hafnium tungsten titanium oxide HfW2TiO8 (Imm2, orthorhombic), in the HfZr2TiO8 lattice / LAK / density of states within about 0.4 eV of the Fermi level: 0.431 states/eV per atom / spin polarisation near the Fermi level: 5.50 % / largest spin moment on one atom: 0.701 μB
RbPO2F2 (Pnma, orthorhombic) / r²SCAN / distance to the next valence band: 0.00 eV
magnesium zinc phosphide Mg2ZnP2 (P3m1, trigonal) / r²SCAN / electron Frohlich coupling: 0.664 / electron polaron binding: 25 meV / electron polaron mass: 0.30 m_e / hole Frohlich coupling: 0.961 / hole polaron binding: 37 meV / hole polaron mass: 0.56 m_e
Rh2PdGa2 (P4/mbm) / r²SCAN / field gradient Vzz (Ga): -2.90 ×10²¹ V/m² / field gradient's asymmetry (Ga): 0.74 / quadrupole coupling size (Ga): 12.0 MHz / highest NQR line (Ga): 6.51 MHz
Sc2Sn3TeO12 (Cmmm) / r²SCAN / shear modulus: 96 GPa / Young's modulus: 248 GPa
intermetallic Hf3ZnGa3 (1 0 0) surface (C2/m, monoclinic), t_film = 9.5 Å / HSE06 / calculated band gap: 0.00 eV
intermetallic Ti4Nb3Sn (P4/mmm, tetragonal) / r²SCAN / interband ε2 (3 eV): 16 / interband ε2 (5 eV): 11
Bi2S2BrCl (Pmm2, orthorhombic) / r²SCAN / r2SCAN gap without the coupling: 1.78 eV
GaAs–In0.1875Ga0.8125As heterointerface, (001) orientation, at the in-plane lattice constant of In0.1875Ga0.8125As / HSE06 with spin–orbit coupling / electron barrier from the first layer into the second: -0.167 eV / hole barrier from the first layer into the second: 0.0487 eV / calculated first layer's gap: 1.10 eV / calculated second layer's gap: 0.981 eV
lanthanum scandium sulfide La3ScS6 (R-3, rhombohedral) / r2SCAN+rVV10 / elastic constant (C11): 103 GPa / elastic constant (C12): 49.1 GPa / elastic constant (C13): 55.9 GPa / elastic constant (C33): 62.8 GPa / elastic constant (C44): 19.3 GPa / elastic constant (C14): -2.3 GPa
lanthanum gallium nitride La2GaN3 (C2/c, monoclinic), Cr on the Ga site, μi fixed by the host's decomposition phases / r2SCAN with HSE06 band edges (remark: further charges may be stable) / formation energy with Fermi level in mid gap: -0.13 eV
Rb2PaF6 (P42/mnm) / HSE06 / calculated band gap: 2.93 eV